First-principles data

Formula, Space group, Case, Method, Remark, ω_max(Γ) [1/cm]
GeSb4Se7, "P-3m1, no. 164", under +4.5% shear between [1-100] and [0001], rVV10, without LO-TO splitting, 195
L10 NbIr, -, -0.5% [100] uniaxial strain, DFT-LDA, without LO-TO splitting, 212
B3As2Sb, "I-4m2, no. 119", -, r2SCAN meta-GGA, without LO-TO splitting, 695
Bi3FeO, Pm-3m, on the lattice of Bi3GaO, MACE-MPA-0 (machine-learned potential), without LO-TO splitting, 173
GeBiGaTe4, "C2/m, no. 12", -, rVV10, without LO-TO splitting, 149
Cd4PbS4Se, "R3m, no. 160", -, PET-MAD-S 1.6 (machine-learned potential), without LO-TO splitting, 280
AgGaCr4S8, "F-43m, no. 216", -, r2SCAN meta-GGA, without LO-TO splitting, 402
BaPtAs2, "Cmcm, no. 63", -, r2SCAN meta-GGA, without LO-TO splitting, 195